{"formula": "trigonal Si2SeS3", "sg": "P-3m1", "xc": "r²SCAN+D3(BJ)", "unit cell volume [Å³]": 228.1, "number of atoms in the cell": 12}
{"formula": "hemimorphite (Zn4Si2O7(OH)2·H2O)", "xc": "DFT-r2SCAN", "unit cell volume (Z = 2) [Å³]": 459.6, "volume per atom [Å³]": 11.49}
{"formula": "trigonal Ag2CaBaP2", "sg": "P-3m1", "xc": "PET-OMAD-S (machine-learned potential)", "unit cell volume [Å³]": 134.7, "number of atoms in the cell": 6}
{"formula": "MgZn2O3", "sg": "Cm", "xc": "DFT (LDA)", "unit cell volume (Z = 4) [Å³]": 274.9}
{"formula": "tetragonal RuZrPbSrO6", "sg": "I-4", "xc": "DFT-PBEsol", "unit cell volume (Z = 2) [Å³]": 258.3}
{"formula": "MgTiTe", "sg": "P4/nmm", "xc": "r²SCAN+rVV10", "unit cell volume (6 atoms) [Å³]": 126.4, "volume per atom [Å³]": 21.07}
{"formula": "tetragonal Cu6BaAs2", "sg": "P4/mmm", "xc": "DFT-PBEsol", "unit cell volume (Z = 1) [Å³]": 148.9}
{"formula": "trigonal AlGa4ScSb6", "sg": "P3m1", "xc": "r²SCAN+rVV10+SOC", "unit cell volume [Å³]": 355.7, "number of formula units Z": 1}
{"formula": "Ca3SiO5", "sg": "P-43m", "xc": "DFT-r2SCAN", "unit cell volume (Z = 1) [Å³]": 122.3, "volume per atom [Å³]": 13.59}
{"formula": "Fe4Mo2O13", "sg": "P312", "xc": "DFT-r2SCAN", "unit cell volume (Z = 1) [Å³]": 247.0}
{"formula": "tetragonal Al2GaBiSb4", "sg": "P-4m2", "xc": "PET-OMat-S (machine-learned potential)", "unit cell volume (8 atoms) [Å³]": 267.9, "volume per atom [Å³]": 33.49}
{"formula": "trigonal MgBaO2", "sg": "P3121", "xc": "DFT-r2SCAN", "unit cell volume (Z = 3) [Å³]": 203.7, "volume per atom [Å³]": 16.97}
{"formula": "monoclinic Bi2RbCs", "sg": "P21", "xc": "DFT-r2SCAN", "unit cell volume [Å³]": 793.9, "number of atoms in the cell": 16, "volume per atom [Å³]": 49.62}
{"formula": "rhombohedral Ga3Rh4Ge", "sg": "R3", "xc": "DFT-PBEsol", "unit cell volume (hexagonal axes, 24 atoms) [Å³]": 333.7}
{"formula": "HfTiSe4", "sg": "P2/m", "xc": "optPBE-vdW", "unit cell volume [Å³]": 147.9, "number of formula units Z": 1, "volume per atom [Å³]": 24.65}
{"formula": "hexagonal RhPbO3", "sg": "P63/mmc", "xc": "DFT-PBEsol", "unit cell volume (Z = 2) [Å³]": 131.2, "volume per atom [Å³]": 13.12}
{"formula": "tetragonal PtPdLaGe2", "sg": "P4/nmm", "xc": "DFT-r2SCAN", "unit cell volume (Z = 2) [Å³]": 194.7}
{"formula": "cubic Tl12PtAc4", "sg": "Im-3m", "xc": "DFT-r2SCAN", "unit cell volume (34 atoms) [Å³]": 1003}
{"formula": "La3Sc5O12", "sg": "Pm", "xc": "DFT-HSE06", "unit cell volume [Å³]": 256.2, "number of formula units Z": 1, "volume per atom [Å³]": 12.81}
{"formula": "monoclinic Ni5Fe", "sg": "C2/m", "xc": "DFT-r2SCAN", "unit cell volume [Å³]": 128.6, "number of atoms in the cell": 12}
{"formula": "monoclinic UAgK2Cl8", "sg": "P2/m", "xc": "r²SCAN+U", "unit cell volume [Å³]": 407.9, "number of atoms in the cell": 12, "volume per atom [Å³]": 33.99}
{"formula": "La2RhIrSn4", "sg": "Amm2", "xc": "DFT-r2SCAN", "unit cell volume (16 atoms) [Å³]": 399.8}
{"formula": "tetragonal SnAlAu2Ba", "sg": "P4/nmm", "xc": "PET-MAD-S 1.6 (machine-learned potential)", "unit cell volume (Z = 2) [Å³]": 245.4, "volume per atom [Å³]": 24.54}
{"formula": "trigonal W3ReS7Te", "sg": "P3m1", "xc": "rVV10", "unit cell volume (12 atoms) [Å³]": 234.2}